Q: What does r²SCAN+U give for Ba5Ho8Mn4O21 (I4/m)?
A: The Curie-Weiss temperature ΘCW (4f moments not included) is -24 K.

Task: estimate the r²SCAN result for double perovskite Ba2O6RuTm.
Answer: Curie-Weiss temperature ΘCW (4f moments not included) -277 K